Formula  Symmetry  Case  Method  Remark  Result
ZnS(110) [F-43m] with a MoO3(100) [Pnma] overlayer  -  -  r2SCAN+rVV10 with HSE06 band edges  -  valence band offset (MoO3 relative to ZnS) -2.38 eV; conduction band offset (MoO3 relative to ZnS) -2.58 eV
Pb3Sc4O9  R-3  -  DFT (PBEsol)  -  bulk elastic modulus 134 GPa
diarsenic pentoxide  P41212  point defect C_O, 8b site (0.02, 0.76, 0.67)  HSE06 hybrid DFT  further charges may be stable  E(0/2−) - E_VBM 3.12 eV; E_CBM - E(0/2−) 0.57 eV
rutile molybdenum dioxide  P42/mnm  -  r2SCAN+U  -  average phonon frequency 371 cm^-1; Debye temperature from the mean lattice vibrational frequency 711 K; widest gap in the phonon density of states 0 cm^-1; ZPE 69.0 meV atom⁻¹; cv at 298 K 0.443 J/g·K
K4U3MoO12  I4/mmm  -  r2SCAN+U  -  number of electrons in occupied 3p states per K atom 6.0; occupied K 3p band centre relative to the VBM -12.87 eV; number of electrons in occupied 6d states per U atom 1.7; occupied U 6d band centre relative to the VBM -4.22 eV; number of electrons in occupied 5f states per U atom 2.5; occupied U 5f band centre relative to the VBM -2.65 eV
TaMnRhPt  Pmmm  -  r2SCAN meta-GGA  -  net spin moment 0.72 Bohr magnetons per atom
MnSb4SeS6  C2/m  -  r2SCAN+rVV10  -  hole DOS effective mass 2.1 m_0; effective valence band density of states (300 K) 7.7e+19 cm^-3; energy separation to the next valence band of the same spin 0.01 eV
ordered RbIn0.5Ga0.5AsH  P3m1  periodic 3/3 multilayer  MS0  doubtful: it includes the strain energy of another functional's geometry  formation energy from the elements -0.41 eV atom⁻¹